{"formula": "erbium manganese germanide (ErMn2Ge2)", "sg": "I4/mmm", "xc": "DFT (PBEsol)", "cell volume [Å³]": 160.8, "number of atoms in the cell": 10}
{"formula": "MgZn4S5", "sg": "I-4", "xc": "r²SCAN+rVV10", "cell volume (20 atoms) [Å³]": 399.0}